Computed values

- BeWCl$_{5}$ in C2/m: r2SCAN+U+rVV10 unit-cell volume 715.4 Å³, number of formula units Z 4
- cubic BP: PBEsol conventional cell volume 92.57 Å³, number of atoms in the cell 8
- brookite (TiO$_{2}$): GFN1-xTB (tight binding) volume of the conventional unit cell (Z = 8) 230.4 Å³
- LiCuAl$_{2}$S$_{4}$ in Cmc2$_{1}$: r²SCAN cell volume V 606.1 Å³, number of atoms in the cell 32
- Li$_{4}$RhH$_{4}$ in I4/m: r2SCAN+rVV10 conventional cell volume (18 atoms) 157.3 Å³, volume per atom 8.740 Å³
- LiMo$_{2}$O$_{4}$ in Imma: r2SCAN+U volume of the conventional unit cell 332.1 Å³, number of formula units Z 4
- ZrNb$_{3}$O$_{8}$ in Pmm2: MACE-MPA-0 (machine-learned potential) cell volume V 223.3 Å³, number of atoms in the cell 12
- MgZn2In2O6 in Cm: MACE-MPA-0+D3(BJ) (machine-learned potential) cell volume V 285.0 Å³, number of atoms in the cell 22
- Ta$_{2}$Nb$_{2}$CN$_{3}$ in P3m1: PBEsol unit cell volume (Z = 1) 84.42 Å³
- Zr$_{4}$LiZn$_{3}$ in P4/mmm: PET-OMat-S (machine-learned potential) cell volume 149.2 Å³, number of formula units Z 1
- Ba$_{2}$MgMoO$_{6}$ in Fm-3m: PET-OMat-S+D3(BJ) (machine-learned potential) unit cell volume 536.1 Å³, number of formula units Z 4
- InGa$_{2}$AlSb$_{4}$ in I-4: PBEsol volume of the conventional unit cell (16 atoms) 481.5 Å³
- InBiSe$_{2}$ in R3m: HSE06 cell volume V (hexagonal axes, Z = 3) 361.3 Å³
- Gd$_{2}$GaAlO$_{6}$ in R-3: MACE-MPA-0 (machine-learned potential) conventional cell volume (hexagonal axes, 30 atoms) 330.1 Å³
- CuGeP$_{2}$ in Cm: PBEsol unit cell volume (8 atoms) 148.1 Å³, volume per atom 18.51 Å³
- Rb$_{2}$PdP$_{2}$ in Cmcm: rMS-RPBEl volume of the unit cell 623.3 Å³, number of formula units Z 4